First-principles data

Within HSE06, a Mn atom occupying an In site in a-In$_{40}$O$_{60}$ (remark: this method failed its lab check; a learned potential made the glass) is found to have a standard deviation of the (+1/0) charge transition level above the VBM across sites of 0.24 eV.
KAu$_{5}$ (P6/mmm, No. 191) was studied in r2SCAN, where its modulus of rigidity (G) equals 31 GPa and its Young's modulus of elasticity equals 83 GPa.
Within r2SCAN, Pd$_{4}$Zn$_{8}$In (Pmm2, No. 25) is found to have an imaginary part of the interband dielectric function at 3 eV of 9.5 and an imaginary part of the interband dielectric function at 5 eV of 5.7.
C13H14N2O2 (P-1) was studied in r²SCAN+rVV10, where its minimum C–H interatomic distance equals 1.08 Å, its minimum C–O interatomic distance equals 1.22 Å, its minimum C–N interatomic distance equals 1.34 Å, its shortest N–N distance equals 1.35 Å and its shortest C–C distance equals 1.38 Å.
Cs$_{3}$PuO$_{4}$(OH)$_{2}$·H$_{2}$O (P2$_{1}$/c, No. 14) was studied in r2SCAN, where its elastic stiffness constant C$_{46}$ equals 0.5 GPa.
Pnma Sr2Sn(101) on P-421m BaS3(100) was studied in r²SCAN+rVV10, where its ideal work of separation equals 2.19 J/m^2, its shortest nearest-neighbor distance across the interface equals 2.51 Å and its interface dipole Δ equals -0.52 eV.
Within HSE06, Cs$_{2}$AgSb (Cmcm, No. 63) is found to have a calculated band gap E$_{g}$ of 1.74 eV.
Within r²SCAN+U, a CsTiF$_{4}$(100) slab (P4/nmm, No. 129) (terminated by half a plane of CsF over F, from the bulk band edges) is found to have a surface electron affinity of 1.39 eV.
rhombohedral NdOF was studied in r2SCAN, where its wavenumber of the highest-lying longitudinal polar phonon equals 554 cm^-1.
Within r2SCAN, Bi$_{2}$ScO$_{4}$F (C2/m, No. 12) is found to have an enthalpy of formation of -2.26 eV/atom.
GdPdBi (F-43m) was studied in HSE06+D3 (remark: in its own antiferromagnetic order), where its net spin moment equals 0.00 Bohr magnetons per atom.
Within r2SCAN, a Sc$_{4}$IrZnGa$_{2}$(0001) slab (R$\bar{3}$m, No. 166) (terminated by Zn over Sc and, on the other side, terminated by Sc over Ga) is found to have a γ$_{avg}$ of 1.51 J/m^2 and a directionally averaged mean tensile surface stress f of 0.3 N/m.